Calculated properties

Formula, Space group, Functional, Remark, Result
Ti8ON7, Fm-3m, r²SCAN, -, mean on-site force constant Φii of Ti 218 N/m; mean on-site force constant Φii of O 146 N/m; mean on-site force constant Φii of N 248 N/m
2D heterostructure CaI₂/GeH, -, r2SCAN+rVV10 with HSE06 band edges, this method failed a lab check: barrier for holes, VBO (bottom layer relative to the top layer) 1.96 eV
ThMgNa₂Te₄, #10, r2SCAN+rVV10, -, volume per atom 31 Å^3/atom
tungsten diphosphide (WP₂), #36, r2SCAN + SOC, "The undoped crystal's own electrons and holes change the coefficient by 10 μV/K or more up to 10²¹ per cm³ at 300 K, up to 10²¹ at 600 K and up to 10²¹ at 900 K, and the second set's often at heavier doping and lower temperature too. Those values hang on the overlap, and on giving electrons and holes the same relaxation time. r2SCAN can close a real gap. HSE06 gives these bands no gap", intrinsic c-axis thermopower at 300 K 7 uV/K; intrinsic c-axis thermopower at 600 K 12 uV/K; intrinsic c-axis thermopower at 900 K 13 uV/K